* C15H21BrO2 [P2_1]: r2SCAN+rVV10 conduction-band effective mass 4.00 m₀
* cadmium tin phosphide chalcopyrite, In dopant on a Cd site: r2SCAN+rVV10 with HSE06 band edges (remark: further charges may be stable) donor level (+/0) above Ev 1.19 eV, donor level (+/0) below Ec 0.01 eV
* Y2Pt2O7 [Fd-3m]: r2SCAN + SOC (remark: The holes are so heavy that they may hop rather than move in bands, which the calculation assumes) S (undoped, τ ∝ 1/DOS, 900 K) -954 uV/K
* Ta4CrFe3 [P4/mmm]: r2SCAN local magnetic moment on Cr -0.76 μ_B
* Sn3S4 [C2/m], interstitial Na: a hydrogen-like model (on r2SCAN+rVV10's band mass) (remark: a hydrogen-like estimate) donor transition level below the conduction band minimum 0.00 eV, energy separation between the deepest defect level and the nearest band edge 0.00 eV
* RhSbSe [P213]: full matrix elements in PBEsol, on HSE06's bands (remark: not converged) mobility of holes computed using the full matrix elements 400 cm2/V·s
* BiSc2 [P4/nmm]: Meep, on r2SCAN ER of the wire-grid polarizer (WGP) at 193 nm 19.1 dB, transmittance of the wire-grid polariser at a wavelength of 193 nm 32 %
* Hg5Se4Te [R3m], (0001)-plane biaxial strain: +1.5%: r2SCAN unit cell dimension a 4.502 Å, cell length c 53.60 Å, density ρ 7.659 g cm⁻³, ⟨dNN⟩ 2.703 Å, minimum first-shell distance around Te 2.806 Å, distance from Te to its farthest first-shell neighbor 2.849 Å